Simulation summary

## Mn2Co4AlSi (space group R-3m), (11-20) surface
DFT (r2SCAN) results
surface energy: 2.41 J/m2